When Li2SiTeO6 in R3, No. 146 is calculated with r2SCAN+rVV10, the net magnetic moment is 0.00 μB per formula unit.

We ran GGA-PBEsol on CoPdNi2 in Pmm2, No. 25 (remark: another spin order may be lower) and found that its magnetic moment per formula unit is 3.44 μB.

We ran r²SCAN on ZrFeH in Pmma, No. 51 (remark: another spin order may be lower) and found that its total spin moment per formula unit is 1.06 μB.

We ran r²SCAN on Ag4CdP12 in P21/c and found that its magnetic moment per formula unit is 0.00 μB.

When LiOs2Si2 in I4/mmm is calculated with r²SCAN, the magnetic moment is 0.00 μB/formula unit.

When KCoMnTe2 in Cc is calculated with r²SCAN (remark: the magnetic order is undecided), the net moment per formula unit is 0.00 μB.

We ran GGA-PBE on IrAu in P-6m2 and found that its total spin moment is 0.00 μB per formula unit.

We ran r2SCAN+rVV10 on SiAs2S5 in P212121, No. 19 and found that its M_tot per f.u. is 0.00 μ_B.

We ran r²SCAN on Mg3Zr in P-3m1 and found that its total magnetization is 0.00 μB per formula unit.

When monostrontium ruthenate (SrRuO3) in Imma, No. 74 is calculated with GGA-PBEsol, the total magnetic moment per formula unit is 1.76 μB.

We ran r²SCAN on KCo2Te2 in Cmcm and found that its net magnetic moment is 0.00 μB/formula unit.

When Na2BaCdBi2 in Pmc21 is calculated with r2SCAN+rVV10, the total spin moment is 0.00 μB per formula unit.

We ran r²SCAN on CeIrH3 in Cmcm and found that its total spin moment is 0.97 μB/formula unit.

When V4Co3AgO12 in C2/m is calculated with r²SCAN (remark: another spin order may be lower), the magnetic moment is 2.0 μB per formula unit.

We ran LAK on Pb2FeNbO6 in P4/mmm, No. 123 (remark: not the ground state) and found that its total magnetic moment is 4.97 μB/formula unit.

When cuprous bromide (CuBr) in P-43m, No. 215 is calculated with r2SCAN+D4, the total magnetization is 0.00 μB per formula unit.